First-principles data

o-hafnium oxide (Pca21), -1.5% [001] uniaxial strain by vdW-DF-cx → calculated band gap 4.3 eV [experimental value: unstrained HfO2 (phase not stated): band gap 5.8 eV (approximate)]